DFT results

ScInAl<sub>2</sub>N<sub>4</sub> in Pmm2, #25, aluminum-site zinc (site 1 of 2), site fraction 1/8
functional: M08-HX
computed energy gap between occupied and unoccupied states: 0.000 eV

Li4(O2)9 in P21/c
functional: DFT-HSE06
computed band gap E<sub>g</sub>: 0.94 eV

ZnSiO3 in Amm2
functional: DFT-PBEsol
Voigt–Reuss–Hill shear modulus: 43.80 GPa
Hill Young's modulus E<sub>H</sub>: 115.9 GPa
Poisson's ratio (Voigt–Reuss–Hill average): 0.323
polycrystalline longitudinal sound velocity: 6.811 km/s
transverse sound velocity v<sub>t</sub> of the polycrystalline aggregate: 3.482 km/s

Rb<sub>3</sub>Cu<sub>2</sub>Cl<sub>7</sub> in Ccce, #68, at a temperature of 300 K
functional: r2SCAN+rVV10
κ<sub>lat</sub>: 0.61 W/(m·K)
isotopically pure lattice thermal conductivity: 0.61 W/(m·K)
lattice thermal conductivity of a polycrystal with 100 nm grains: 0.54 W/(m·K)
lattice contribution to the thermal diffusivity: 0.40 mm²/s
volumetric heat capacity at constant volume: 1.54 MJ/(m³ K)
heat-capacity-weighted mean anharmonic linewidth relative to frequency (%): 7.0

CaAg2Sn3 in Immm
functional: DFT-r2SCAN
atomic volume: 24.4 Å³/atom

CuSeO4 in C2/c
functional: DFT-r2SCAN
shortest Se–O bond length: 1.65 Å
shortest Cu–O bond length: 1.93 Å

LaRuPO in P4/nmm
functional: DFT-r2SCAN
wavelength of the dip in reflectivity: 500 nm
dip reflectance: 36 %

GdPS in Pnma, #62
functional: DFT-r2SCAN
electric field gradient V<sub>zz</sub> at P: -11.2 ×10²¹ V/m²
asymmetry parameter η of the P EFG tensor: 0.62